Computed values

Calculations on HfTi4Zn (P4/mmm) with r²SCAN yield a net magnetic moment of 0.00 μB/formula unit.
With r²SCAN, we obtain for KNbSiO5 (P21/c) a total magnetic moment per formula unit of 0.00 μB.
Calculations on Cs3HoBr6 (Fm-3m) with PBEsol (remark: another spin order may be lower) yield a net magnetic moment of 4.0 μB/formula unit.
Calculations on Zn2Sn2SbAs3 (C2) with r2SCANh yield a net moment per formula unit of 0.00 μB.
With r²SCAN, we obtain for CuMg2Ta2O8 (C2/c) a total spin moment per formula unit of 1.00 μB.
With PBE, we obtain for LaPtAl2 (Cmcm) a magnetic moment per formula unit of 0.00 μB.
With r²SCAN, we obtain for Na2MnSnS4 (I-4) a magnetic moment of 0.00 μB/formula unit.
With r2SCAN+rVV10, we obtain for Ti3Si5C8 (P3m1) (remark: another spin order may be lower) a total magnetic moment of 0.73 μB per formula unit.
Calculations on NiCoF6 (R-3) with HSE06 yield a net moment of 3.00 μB/formula unit.
Calculations on NdCu9Sn4 (I4/mcm) with r²SCAN (remark: 4f moments left out) yield a total magnetic moment of 0.00 μB/formula unit.
With r2SCAN+rVV10, we obtain for hypochlorous acid (P212121) a net moment of 0.00 μB per formula unit.
With r²SCAN, we obtain for NaCo3Se6 (P-31m) a total spin moment of 0.00 μB/formula unit.
With r2SCAN+rVV10, we obtain for RbCu2RhCl8 (P-3) a total spin moment of 2.00 μB per formula unit.
With HSE06, we obtain for Hg2SiO4 (Fddd) a magnetic moment per formula unit of 0.00 μB.
Calculations on PbAsTe (P-3m1) with vdW-DF3-opt2 yield a magnetic moment per formula unit of 0.00 μB.
Calculations on Ti2Mo3Al5 (Cm) with r²SCAN yield a net magnetic moment per formula unit of 0.00 μB.